Simulation summary

Formula & Symmetry & Method & Remark & Result \\
\hline
Cl3 Ho5 O10 Te2 & C2/m, #12 & r2SCAN meta-GGA & - & volume of the conventional unit cell (40 atoms) 657.2 Å³ \\
barium manganese nitride (BaMnN3) & Cmcm, #63 & MS-PBEl & - & volume of the conventional unit cell 299.2 Å³; number of formula units Z 4 \\
strontium zinc tin oxide (SrZnSn2O6) & R3, #146 & r2SCAN meta-GGA & - & volume of the conventional unit cell (hexagonal axes, 30 atoms) 384.9 Å³; volume per atom 12.83 Å³ \\
SnGe2Se3 & P3m1 & SevenNet-l3i5 (machine-learned potential) & - & volume of the conventional unit cell 151.9 Å³; number of formula units Z 1 \\
ordered Hg0.5Cd0.5Te & Ima2, #46 & Stillinger-Weber (force field) & - & volume of the conventional unit cell (32 atoms) 1083 Å³ \\
Ge1 O3 Ti1 & I4/m, #87 & SevenNet-0 (machine-learned potential) & doubtful: it relaxed to a cell whose proportions differ from the given one's by over 8% & volume of the conventional unit cell 626.1 Å³; number of formula units Z 8 \\
rutile SnO2 & P4_2/mnm, #136 & SCAN & - & volume of the conventional unit cell 72.29 Å³; number of atoms in the cell 6 \\
bismuth tantalum sulfide (BiTa2S7) & Pm, #6 & r2SCAN+rVV10 & - & volume of the conventional unit cell (Z = 2) 438.6 Å³ \\